{"compound": "Cs3Pm(PO4)2", "space_group": "P-3m1", "method": "r²SCAN", "remark": "4f levels left out", "energy above the convex hull [meV/atom]": 0.0, "density ρ [g/cm^3]": 4.74}
{"compound": "ordered Ba2.5Ca0.5Ag2", "space_group": "C2/m", "method": "r²SCAN", "energy above the convex hull [meV/atom]": 48, "atomisation energy per atom [eV per atom]": 2.55, "density ρ [g/cm^3]": 4.58}
{"compound": "UPoO", "space_group": "P4/nmm", "method": "r2SCAN+rVV10", "remark": "One compound that might be among its lowest competing phases, U11Po20 (structure by analogy, space group P4, with 31 atoms in its primitive cell), went uncalculated, so the energy above the hull may be too low", "energy above the convex hull [meV/atom]": 0.0}
{"compound": "AgCd2WO6", "space_group": "C2/m", "method": "r²SCAN", "energy above the convex hull [meV/atom]": 82, "atomisation energy per atom [eV per atom]": 4.45, "density ρ [g/cm^3]": 7.79, "formation energy E_f calculated with spin–orbit coupling (SOC) [eV per atom]": -1.441}
{"compound": "C6H14Ge3N2O6", "space_group": "P2_12_12", "method": "r2SCAN+rVV10", "energy above the convex hull [meV/atom]": 62, "atomisation energy per atom [eV per atom]": 4.47, "density ρ [g/cm^3]": 2.49}
{"compound": "Ga(NH3)2Cl3", "space_group": "C2/m", "method": "r2SCAN+rVV10", "energy above the convex hull [meV/atom]": 19, "atomisation energy per atom [eV per atom]": 3.38, "density ρ [g/cm^3]": 2.37}
{"compound": "Li8SnO6", "space_group": "R-3", "method": "r²SCAN", "energy above the convex hull [meV/atom]": 0.0, "atomisation energy per atom [eV per atom]": 4.23, "density ρ [g/cm^3]": 3.45, "formation energy E_f calculated with spin–orbit coupling (SOC) [eV per atom]": -2.031}
{"compound": "LiNd4AuO8", "space_group": "Cmmm", "method": "r²SCAN", "remark": "4f levels left out", "energy above the convex hull [meV/atom]": 0.0, "density ρ [g/cm^3]": 7.69, "formation energy E_f calculated with spin–orbit coupling (SOC) [eV per atom]": -2.913}